Calculated properties

Calculations on MoInBa2O6 in R-3m, No. 166 with r2SCAN+U yield a saturation magnetisation μ_0M_s of 0.078 T.
With r²SCAN, we obtain for NaCuUSe3 in Cmcm a saturation magnetisation μ_0M_s of 0.16 T.
Calculations on Hf2ULi2Se6 in C2/m, No. 12 with r²SCAN yield a saturation magnetisation μ_0M_s of 0.15 T and a spin polarisation at the Fermi level of 7 %.
With r²SCAN, we obtain for Cr2Rh6Ir in C2/m a saturation magnetisation μ_0M_s of 0.27 T and a spin polarisation at the Fermi level of 22 %.